Computed values

Crystal	Symmetry	System	Theory	Remark	Energy relative to the Cm order with 67% unlike pairs [meV/atom]
MgCu2SiSSe3	P1	P1 order with 67% unlike pairs	PBEsol+U	doubtful: it includes the strain energy of another functional's geometry	11.56